Computed values

r2SCAN meta-GGA run on tetragonal Cu4Si in I4/m, fluorine interstitial finished: E_bind (single F interstitial) = 0.18 eV, V(host + one F atom) − V(host) = 16.6 Å3, net spin moment change of the simulation cell after inserting one fluorine atom = 0.00 Bohr magnetons